First-principles data

Within r²SCAN, Sc2ZrTiP4 (P2/m) is found to have a nearest-neighbour bond length d(Ti–P) of 2.56 Å, a nearest-neighbour bond length d(Sc–P) of 2.61 Å and a nearest-neighbour bond length d(Zr–P) of 2.62 Å.